Compound; Space group; Theory; Result
SnO2; P42/nmc, no. 137; PET-OMat-S (machine-learned potential); "unit cell volume 71.55 Å³; number of atoms in the cell 6"
Fr2MgSe2; Ibam, no. 72; PET-MAD-S 1.6 (machine-learned potential); unit cell volume (20 atoms) 770.8 Å³
Sr2FeSeO6; Fm-3m; PBEsol; unit cell volume (Z = 4) 472.0 Å³
C5H8NO3PSe; P21/c, no. 14; r²SCAN+D3(BJ); "unit cell volume 792.9 Å³; number of formula units Z 4"